DFT results

According to DFT-r2SCAN, Ta2Co5Ir (space group P4/mmm) has an energy relative to the most stable decomposition products of 26 meV atom⁻¹ and an electronic density of states at the Fermi level N(E_F) of 0.48 per eV per atom.

According to r2SCAN+rVV10, CsK3Si2As4 (space group C2/m) has an energy relative to the most stable decomposition products of 7 meV atom⁻¹.

According to DFT-r2SCAN, Ti3RuGa2Ge3 (space group P1) has an energy relative to the most stable decomposition products of 48 meV atom⁻¹ and an electronic density of states at the Fermi level N(E_F) of 0.35 per eV per atom.

At the r2SCAN+rVV10 level, Au5Ge2As3 (space group P-1) shows an energy relative to the most stable decomposition products of 23 meV atom⁻¹, an atomisation energy per atom of 3.68 eV/atom and an electronic density of states at the Fermi level N(E_F) of 0.20 per eV per atom.

According to DFT-r2SCAN, CaPd4Te2 (space group P4_2/mnm) (remark: with spin-orbit coupling) has an energy relative to the most stable decomposition products of 42 meV atom⁻¹.

At the DFT-r2SCAN level, Na5Ag2Tl5 (space group R-3m) (remark: with spin-orbit coupling) shows an energy relative to the most stable decomposition products of 55 meV atom⁻¹.

At the DFT-r2SCAN level, Ac5Ni6Rh4B10C5 (space group I-4m2) shows an energy relative to the most stable decomposition products of 28 meV atom⁻¹.

At the DFT-r2SCAN level, LuScAl2O6 (space group Pmn21) shows an energy relative to the most stable decomposition products of 29 meV atom⁻¹.